LDA predicts that BaSrSnTiO$_{6}$ in F$\bar{4}$3m has a volume of the conventional unit cell of 502.9 Å³, a number of atoms in the cell of 40 and a volume per atom of 12.57 Å³.

r2SCAN+rVV10 predicts that SnGeSe$_{2}$ in Pmc2$_{1}$ has a volume of the conventional unit cell of 202.4 Å³ and a number of formula units Z of 2.

r2SCAN+U predicts that SrZnNiO3 in C2/m has a volume of the conventional unit cell of 283.7 Å³ and a number of formula units Z of 4.

PBEsol gives CeRhHg$_{2}$In$_{3}$ in P$\bar{4}$m2 a unit cell volume of 159.4 Å³ and a number of atoms in the cell of 7.

MACE-MPA-0 (machine-learned potential) gives RuFe$_{2}$AlC in P4/mmm a unit-cell volume (5 atoms) of 57.12 Å³ and a volume per atom of 11.42 Å³.

PBEsol gives AgHfZrPd in P4mm a volume of the conventional unit cell (4 atoms) of 73.76 Å³.

HSE12s predicts that Co$_{2}$CuAl$_{3}$ in Cmmm has a volume of the unit cell (Z = 2) of 140.1 Å³.

MACE-MPA-0 (machine-learned potential) predicts that MgFeTi$_{4}$O$_{8}$ in F$\bar{4}$3m has a unit cell volume (56 atoms) of 636.9 Å³ and a volume per atom of 11.37 Å³.

r2SCAN predicts that ZrNbSi in Ima2 has a cell volume of 212.5 Å³ and a number of formula units Z of 4.

r2SCAN+rVV10 gives Cs2MgSiCl6 in Fm-3m a cell volume of 1073 Å³, a number of formula units Z of 4 and a volume per atom of 26.82 Å³.

PBEsol gives KLaGeO$_{4}$ in P4/nmm a cell volume (Z = 2) of 189.5 Å³.

r2SCAN predicts that Y$_{2}$MgRh$_{3}$Ge$_{4}$ in P$\bar{4}$m2 has a cell volume V of 182.1 Å³ and a number of formula units Z of 1.

r2SCAN predicts that PtSn$_{5}$ in I4/mcm has a volume of the conventional unit cell of 613.9 Å³ and a number of formula units Z of 4.

HSE06 predicts that Sc2SnSe4 in C2/m has a cell volume of 372.5 Å³ and a number of atoms in the cell of 14.

PBEsol predicts that MgCd$_{2}$S$_{2}$Te in P3m1 has a volume of the conventional unit cell of 162.2 Å³ and a number of formula units Z of 1.

r2SCAN predicts that vacancy-ordered double perovskite cesium platinum iodide has a cell volume (Z = 4) of 1548 Å³.